[r2SCAN meta-GGA] AcZnTaO5 (No. 15): electron mass (along c) = 0.62 m_e, electron mass (normal to the bc plane) = 1.4 m_e, electron mass (along b) = 3.5 m_e
[HSEsol] rock-salt zirconium carbide (No. 225): isotropic shear modulus = 187 GPa, isotropic Young's modulus = 449 GPa, isotropic Poisson's ratio = 0.197, elastic constant C11 = 521 GPa, elastic constant C12 = 110 GPa, elastic constant C13 = 110 GPa; vs measured: shear modulus = 172 GPa (single crystal, 298 K), Young's modulus = 390 GPa (cubic, 300 to 700 K), Poisson's ratio = 0.19 (cubic), C11 = 472 GPa (cubic, single crystal, 298 K), C12 = 98.7 GPa (cubic, single crystal, 298 K)
[r2SCAN meta-GGA] MgZr3Pd12 (No. 123): absorption of a small sphere in water (400 to 700 nm) = 9.0 μm²/μm³, absorption of a small sphere in water (700 to 1350 nm) = 2.0 μm²/μm³
[r²SCAN0] BiGa7Rh8F48 (No. 148): density = 5.32 g/cm³, energy above competing phases = 30 meV/atom
[r²SCAN+rVV10] BiIn2GaSe6 (No. 15): energy above hull = 73 meV/atom, cohesive energy = 3.26 eV/atom, density = 5.67 g/cm³, formation energy with spin-orbit coupling = -0.523 eV/atom
[r2SCAN meta-GGA] La8RuZn2 (No. 12) (remark: metallic, and in good metals electrons carry most of the heat): bulk over shear modulus = 2.65, longitudinal sound speed = 2.63 km/s, transverse sound speed = 1.32 km/s, mean sound speed = 1.48 km/s, Debye temperature = 140 K, minimum lattice thermal conductivity = 0.30 W/(m K)
[r²SCAN+U+rVV10] Tl5MnBr8 (No. 5): energy above hull = 49 meV/atom, density = 6.38 g/cm³, formation energy with spin-orbit coupling = -0.874 eV/atom
[GGA-PBEsol] Na2BiSbSe4 (P2/m) (remark: doubtful): static dielectric constant = 51.2
[HSE12s] Cs2LiBiI6 (Fm-3m): theoretical smallest direct gap = 3.112 eV
[r2SCAN meta-GGA] TiN(001)/Si(001) interface with interstitial F, 1.35×10¹⁴ per cm² (remark: the contact is strongly strained; an idealized interface; this method failed its lab check): energy relative to the main interface site (as an interstitial, in the interior of Si) = 2.57 eV, energy relative to the main interface site (as an interstitial, in the interface) = 0.00 eV, energy relative to the main interface site (as an interstitial, in the interior of TiN) = 5.52 eV
[r²SCAN with HSE06 band edges] La2SiO4Se (No. 57), point defect Vac_Si (remark: further charges may be stable): unpaired electrons (charge -3) = 1, unpaired electrons (charge -4) = 0.00
[r2SCAN meta-GGA] phosphorus oxynitride (No. 1): shear modulus = 58.5 GPa, Young's modulus = 131 GPa, Poisson ratio = 0.12, density = 2.71 g/cm³, hydrostatic bulk modulus = 52.9 GPa, universal anisotropy index = 0.79; vs measured: PON (cristobalite-type, I-42d): bulk modulus = 83 GPa (298 K, nonhydrostatic compression, Birch-Murnaghan fit spanning a subtle transition at 12-20 GPa, synchrotron X-ray diffraction)
[r²SCAN+rVV10] Cs2La2CeSe6 (No. 12): theoretical band gap = 1.20 eV
[r2SCAN meta-GGA] Rh6Sn5B2 (No. 189): interband ε2 (3 eV) = 15, interband ε2 (5 eV) = 11
[r2SCAN meta-GGA] W2Co5Rh (No. 38): nearest neighbours (W–Co) = 2.49 Å, nearest neighbours (Co–Rh) = 2.50 Å, nearest neighbours (Co–Co) = 2.51 Å
[HSE06+BSE] Ca2HgF6 (No. 71), +2.4% biaxial strain in the (001) plane: binding energy of the lowest direct exciton = 1.699 eV, refractive index at 589 nm with excitons = 1.658
[rVV10] C4H2N2Te4 (No. 14), at 4.5 GPa: density of states within about 0.4 eV of the Fermi level = 0.274 states/eV per atom
[r²SCAN+rVV10 with HSE06 band edges] tetragonal CuAlS2(101) on top of tetragonal AgGaS2(110): valence offset (film less substrate) = 0.330 eV, conduction offset (film less substrate) = 1.19 eV
[PET-OMat-S (machine-learned potential)] RuNi6Pd2 (No. 71) (remark: without LO-TO splitting): highest zone-center phonon frequency = 245 cm-1
[r2SCAN meta-GGA] Rh2MoGa (P4/mmm): absorption of a small sphere in water (400 to 700 nm) = 9.8 μm²/μm³, absorption of a small sphere in water (700 to 1350 nm) = 3.4 μm²/μm³
[r2SCAN meta-GGA] CuMnGeS4 (No. 74): highest phonon frequency = 381 cm-1, mean phonon frequency = 209 cm-1, Debye temperature of the mean phonon frequency = 400 K, widest phonon gap = 0 cm-1, zero point energy = 38.8 meV/atom, isochoric specific heat at 298 K = 0.497 J/(g K)
[PET-OMAD-S (machine-learned potential)] In4NAs2Sb (No. 160): formation energy = 0.08 eV/atom
[r2SCAN meta-GGA] Mg3Pt3In (No. 166): plasma frequency = 5.40 eV, rms Fermi velocity = 6.85 ×10⁵ m/s, resistivity times mean free path = 13.1 ×10⁻¹⁶ Ω m², lowest plasma frequency = 5.36 eV, highest plasma frequency = 5.42 eV, resistivity times mean free path along best axis = 13.1 ×10⁻¹⁶ Ω m²
[SevenNet-0+D3(BJ) (machine-learned potential)] ordered GaP0.25As0.25Sb0.5 (No. 25): lowest optical phonon at the zone centre (negative if imaginary) = 50.14 cm⁻¹